Simulation summary

mBJ gives Ag₂CdSiS₂Se₂ in C2 (ε_biax = -1.6% in the (001) plane) a CBM effective mass of 0.24 m_e.
TASK gives Na₂AuH₅ in I4mm a CBM effective mass of 0.53 m_e.
DFT (r2SCAN) predicts that LiAgSb₂Se₄ in P2/m has a CBM effective mass of 0.18 m_e.
DFT (r2SCAN) predicts that Li₂PbUO₆ in R3 has a CBM effective mass of 1.50 m_e.
r2SCAN+rVV10 gives CsRb2InI4 in P2/m a CBM effective mass of 0.64 m_e.
DFT (r2SCAN) gives Al3NP2 in Imm2 a CBM effective mass of 0.36 m_e.
rVV10 gives Al₄SeS₅ in Cm (remark: doubtful) a CBM effective mass of 0.40 m_e.
DFT (r2SCAN) predicts that Sc2InYN4 in Cmmm has a CBM effective mass of 0.34 m_e.
DFT (PBEsol) predicts that Sr₂CoH₅ in I4mm (remark: doubtful) has a CBM effective mass of 0.93 m_e.
DFT (r2SCAN) predicts that KClF₆ in R-3m (ε_biax = -0.8% in the (11-20) plane) (remark: doubtful: two programs disagree under PBEsol) has a CBM effective mass of 1.75 m_e.
GLLB-SC predicts that Sr₂SiGeH₁₂ in R-3m ((0001) in-plane biaxial strain of +2.4%, no out-of-plane cell relaxation) has a CBM effective mass of 0.36 m_e.
rev-vdW-DF2 predicts that SbOBr in P4/nmm (ε_biax = +3% in the (001) plane) has a CBM effective mass of 0.39 m_e.
DFT (r2SCAN) gives Na₂Cu(SeO₄)₂ in P-1 a CBM effective mass of 16.00 m_e.
MVS gives In₅P₃As₂ in Imm2 a CBM effective mass of 0.11 m_e.
r2SCAN+rVV10 gives Ca2Sb2O7 in P-1 a CBM effective mass of 0.42 m_e.
DFT (PBEsol) predicts that SrCa₄MgSe₆ in C2/m (remark: doubtful) has a CBM effective mass of 0.39 m_e.
DFT (r2SCAN) predicts that anti-Ruddlesden-Popper Na₄OI₂ has a CBM effective mass of 0.30 m_e.
DFT (r2SCAN) gives Lu₂O₂(CO₃) in Fmm2 a CBM effective mass of 1.20 m_e.
r2SCAN+U+rVV10 gives CoFeBr6 in C2/m a CBM effective mass of 2.50 m_e.
r2SCAN+D3(BJ) gives a 2D sheet of BiTeCl in P6₃mc (1-layer slab) a CBM effective mass of 0.16 m_e.
DFT (r2SCAN) predicts that TcOF₂ in Pnna has a CBM effective mass of 5.00 m_e.
HSE06+D3(BJ) gives In₃AsS₂Se₄ in Cm a CBM effective mass of 0.43 m_e.
r2SCAN+rVV10 predicts that C₁₄H₁₄O₂ in P-1 has a CBM effective mass of 3.10 m_e.
r2SCAN+rVV10 predicts that Sn₅O₆ in P2₁/c has a CBM effective mass of 0.61 m_e.